compound & symmetry & functional & unit cell volume (Z = 4) [Å³] & volume per atom [Å³] \\
\hline
Ca₈Pd & Fm3̄m & DFT-r2SCAN & 1429 & 39.68 \\